| Crystal | Space group | System | Theory | Remark | Result |
|---|---|---|---|---|---|
| MoCuAl2 | #123 | - | DFT-r2SCAN | - | shear modulus 95.4 GPa; Young's modulus E 239 GPa; Poisson's ratio (μ) 0.25; crystal density 6.35 g/cm^3; bulk modulus (K) 161 GPa; universal anisotropy index (5G_V/GR + KV/KR − 6) 0.22 |
| Sr3Pd4Al4 | #71 | - | DFT-r2SCAN | - | ⟨V_Bader⟩(Sr) 18.0 Å³; ⟨V_Bader⟩(Pd) 30.8 Å³; ⟨V_Bader⟩(Al) 13.6 Å³ |
| PtPd3Se8 | #12 | neutral Se antisite on the Pd site (SePd) (site 2 of 2), supercell size: 36 atoms, reference: pure elements | r2SCAN+rVV10 | doubtful: the cell, or its vacuum, may be too small for this result | defect formation enthalpy ΔHf 1.46 eV |
| SrAg2InS4 | I-42m | - | DFT-r2SCAN | - | main component Vzz of the EFG tensor at In -2.00 ×10²¹ V/m²; EFG asymmetry (In) 0.00; absolute value of eQV_zz/h at the indium nucleus 37.4 MHz; highest-frequency In NQR line 6.24 MHz; main component Vzz of the EFG tensor at S -10.8 ×10²¹ V/m²; EFG asymmetry (S) 0.24 |
| ScNbGa | #129 | - | DFT-r2SCAN | - | calculated band gap 0.00 eV |
| NaBeH3 | #14 | - | DFT-r2SCAN | - | calculated direct band gap 5.33 eV |
| Ba3Fe2InO9 | P-3m1 | - | r2SCAN+U | - | atomic volume 13.1 Å3/atom |
| Al5Sb3Te3 | #25 | calculated at 600 K | r2SCAN+rVV10 | - | lattice thermal conductivity κL in the a direction 5.3 W/(m·K); lattice contribution to the b-axis thermal conductivity 2.3 W/(m·K); lattice thermal conductivity along [001] 2.9 W/(m·K) |